At the r2SCAN level, LaIrIn in #189 shows an optical dielectric constant (real part, 633 nm) of 5.2 and an imaginary part of the dielectric function at 633 nm of 15. At the r2SCAN level, InGa4Sn in #191 shows an optical dielectric constant (real part, 633 nm) of -21 and an imaginary part of the dielectric function at 633 nm of 35. At the r2SCAN level, Ti2CoRh in #225 shows an optical dielectric constant (real part, 633 nm) of 14 and an imaginary part of the dielectric function at 633 nm of 21. At the r2SCAN level, SrPtGeSi2 in #107 shows an optical dielectric constant (real part, 633 nm) of 0.84 and an imaginary part of the dielectric function at 633 nm of 11. According to r2SCAN, Y4Mg3Zn in #123 has an optical dielectric constant (real part, 633 nm) of -2.5 and an imaginary part of the dielectric function at 633 nm of 17. At the r2SCAN level, HfIrPtCu in #47 shows an optical dielectric constant (real part, 633 nm) of 17 and an imaginary part of the dielectric function at 633 nm of 36. According to r2SCAN, Zr3RhPdAuZn3 in P-6 has an optical dielectric constant (real part, 633 nm) of 2.2 and an imaginary part of the dielectric function at 633 nm of 26. According to r2SCAN, HfZr2Zn in #123 has an optical dielectric constant (real part, 633 nm) of -8.4 and an imaginary part of the dielectric function at 633 nm of 25. At the r2SCAN level, MoNiRh2 in #59 shows an optical dielectric constant (real part, 633 nm) of 8.4 and an imaginary part of the dielectric function at 633 nm of 49. At the r2SCAN level, Ca3Y3Pd4 in #38 shows an optical dielectric constant (real part, 633 nm) of -5.3 and an imaginary part of the dielectric function at 633 nm of 13. According to r2SCAN, BaNi3Ge2 in C2/m has an optical dielectric constant (real part, 633 nm) of -3.4 and an imaginary part of the dielectric function at 633 nm of 11. According to r2SCAN, HfNb3C4 in #221 has an optical dielectric constant (real part, 633 nm) of -0.68 and an imaginary part of the dielectric function at 633 nm of 9.7. At the r2SCAN level, Ba2Ni4Ga3Ge in #115 shows an optical dielectric constant (real part, 633 nm) of -6.9 and an imaginary part of the dielectric function at 633 nm of 12. At the r2SCAN level, Sr2InSi2 in P4/mbm shows an optical dielectric constant (real part, 633 nm) of 4.8 and an imaginary part of the dielectric function at 633 nm of 18. At the r2SCAN level, Ba4Pd3 in #166 shows an optical dielectric constant (real part, 633 nm) of 1.1 and an imaginary part of the dielectric function at 633 nm of 14. At the r2SCAN level, Y3TiPd12 in #123 shows an optical dielectric constant (real part, 633 nm) of 6.9 and an imaginary part of the dielectric function at 633 nm of 23. According to r2SCAN, Sc3RuGaAl2Ge2 in #38 has an optical dielectric constant (real part, 633 nm) of 11 and an imaginary part of the dielectric function at 633 nm of 20. At the r2SCAN level, Sc3Rh4Al in #166 shows an optical dielectric constant (real part, 633 nm) of -3.9 and an imaginary part of the dielectric function at 633 nm of 12. According to r²SCAN+rVV10, La3Sb2Te in #164 has an optical dielectric constant (real part, 633 nm) of 10 and an imaginary part of the dielectric function at 633 nm of 6.9. According to r2SCAN, Cu3Au-type La3In has an optical dielectric constant (real part, 633 nm) of -12 and an imaginary part of the dielectric function at 633 nm of 25. At the r2SCAN level, YZn5 in #191 shows an optical dielectric constant (real part, 633 nm) of 4.9 and an imaginary part of the dielectric function at 633 nm of 24. At the r2SCAN level, Ca2Au3Sb in Pmm2 shows an optical dielectric constant (real part, 633 nm) of -0.07 and an imaginary part of the dielectric function at 633 nm of 14. According to r2SCAN, ZrCo6Ge6 in #191 has an optical dielectric constant (real part, 633 nm) of 5.2 and an imaginary part of the dielectric function at 633 nm of 17. According to r2SCAN, TbPd2Si in #62 has an optical dielectric constant (real part, 633 nm) of 1.9 and an imaginary part of the dielectric function at 633 nm of 23. At the r2SCAN level, YZrPt6 in #123 shows an optical dielectric constant (real part, 633 nm) of 23 and an imaginary part of the dielectric function at 633 nm of 35. At the r2SCAN level, Hf2NiAl8 in #123 shows an optical dielectric constant (real part, 633 nm) of 0.82 and an imaginary part of the dielectric function at 633 nm of 18. According to r2SCAN, TaV2PtN in P4/mmm has an optical dielectric constant (real part, 633 nm) of 8.4 and an imaginary part of the dielectric function at 633 nm of 25. According to r2SCAN, Ti2P in P-62m has an optical dielectric constant (real part, 633 nm) of -8.1 and an imaginary part of the dielectric function at 633 nm of 23. At the r2SCAN level, MnCo5Al4 in #123 shows an optical dielectric constant (real part, 633 nm) of 2.3 and an imaginary part of the dielectric function at 633 nm of 15. According to r2SCAN, U2Ni21B6 in Fm-3m has an imaginary part of the dielectric function at 633 nm of 24. According to r2SCAN, Sr2InGa7 in #115 has an optical dielectric constant (real part, 633 nm) of 1.5 and an imaginary part of the dielectric function at 633 nm of 28. At the r2SCAN level, La2Ir2Al in #64 shows an optical dielectric constant (real part, 633 nm) of 3.5 and an imaginary part of the dielectric function at 633 nm of 18.